According to r2SCAN, ScNi2Zn3 (space group P6/mmm, no. 191) has an average Bader volume of Sc of 11.9 Å3, an average Bader volume of Ni of 14.7 Å3 and an average Bader volume of Zn of 14.5 Å3.

At the r2SCAN+rVV10 level, Sn2OF2 (space group C2/m, no. 12) shows an average Bader volume of Sn of 23.2 Å3, an average Bader volume of O of 14.9 Å3 and an average Bader volume of F of 14.4 Å3.

At the r2SCAN level, CaCo6Ga6 (space group Immm, no. 71) shows an average Bader volume of Ca of 12.1 Å3, an average Bader volume of Co of 13.0 Å3 and an average Bader volume of Ga of 15.0 Å3.

At the r2SCAN level, ScCoNi2C (space group P4/mmm) shows an average Bader volume of Sc of 10.0 Å3, an average Bader volume of Co of 12.6 Å3, an average Bader volume of Ni of 12.7 Å3 and an average Bader volume of C of 8.7 Å3.

According to r2SCAN+U, Sr2FePtO6 (space group P2_1/c, no. 14) has an average Bader volume of Sr of 15.5 Å3, an average Bader volume of Fe of 7.2 Å3, an average Bader volume of Pt of 11.4 Å3 and an average Bader volume of O of 12.1 Å3.

At the r2SCAN level, MnCoZn2 (space group I4/mmm) shows an average Bader volume of Mn of 11.9 Å3, an average Bader volume of Co of 12.8 Å3 and an average Bader volume of Zn of 13.3 Å3.

According to r2SCAN+rVV10, C17H18O3S (space group P-1, no. 2) has an average Bader volume of C of 10.2 Å3, an average Bader volume of H of 6.2 Å3, an average Bader volume of O of 15.9 Å3 and an average Bader volume of S of 16.2 Å3.

According to r2SCAN+U, Mn5W(PO4)6 (space group P1) has an average Bader volume of Mn of 9.9 Å3, an average Bader volume of W of 8.5 Å3, an average Bader volume of P of 2.9 Å3 and an average Bader volume of O of 15.6 Å3.